## Pt2Zr3 (space group No. 164)
PET-MAD-S 1.6 (machine-learned potential) results
remark: doubtful: it relaxed to a cell whose proportions differ from the given one's by over 8%
volume of the conventional unit cell (Z = 1): 105.5 Å³
volume per atom: 21.10 Å³

## SiB4CP4 (space group No. 160)
PBE results
unit cell volume (hexagonal axes): 692.4 Å³
number of atoms in the cell: 60

## IrRu2Cr (space group No. 123)
r2SCAN results
unit cell volume (4 atoms): 54.60 Å³
volume per atom: 13.65 Å³

## CoAlF6 (space group Cmm2)
r²SCAN+U results
cell volume (Z = 4): 406.4 Å³